Calculated properties

Sr9Sn3O2 (space group P-3m1, #164), H(i) defect by the study of a defect in HSE06 (with r2SCAN's lattice and size correction) -> formation energy of interstitial H⁺ at the valence band maximum (HSE06, relative to H2 gas) -0.65 eV
MgHg2Cd2Se5 (space group I-4m2), interstitial H by the study of a defect in HSE06 (with r2SCAN+rVV10's lattice and size correction) -> formation energy of interstitial H⁺ at the valence band maximum (HSE06, relative to H2 gas) 0.41 eV